DFT results

BaSrMoO4 (barium strontium molybdenum oxide) [#107] by MACE-MPA-0 (machine-learned potential) => cell volume V (Z = 2) 219.4 Å³
AgBiSe2 (silver bismuth selenide) [#166] by r2SCAN+rVV10 => conventional cell volume (hexagonal axes) 378.6 Å³, number of atoms in the cell 12
ordered LiZnAs0.75P0.25 [#215] by PET-OMat-S (machine-learned potential) => volume of the unit cell 206.6 Å³, number of atoms in the cell 12, volume per atom 17.22 Å³
Ni-In-Bi compound Ni3In2Bi2 [#12] by DFT-PBEsol => cell volume 263.4 Å³, number of formula units Z 2
Pd [Fm-3m] by GFN1-xTB (tight binding) => unit cell volume (4 atoms) 63.21 Å³
SnZrS2Se2 [#12] by DFT (LDA) => unit cell volume (Z = 2) 281.5 Å³
HgSb2SeSCl2 [#8] by DFT-PBEsol => unit cell volume (14 atoms) 375.9 Å³
Ac2NiCoO6 (actinium nickel cobalt oxide) [#14] by r2SCAN+U => cell volume V (Z = 2) 244.4 Å³
Ba2YbB2O6 [#12] by DFT-r2SCAN => conventional cell volume (22 atoms) 307.3 Å³
HgBF4 [#5] by DFT-r2SCAN => unit-cell volume (Z = 4) 364.1 Å³
NiAs2S4 [#14] by r2SCAN+rVV10 => unit cell volume 281.3 Å³, number of formula units Z 2, volume per atom 20.09 Å³
Cr2Mn3Al [P4/mmm] by PET-OMat-S (machine-learned potential) => volume of the conventional unit cell (Z = 1) 68.75 Å³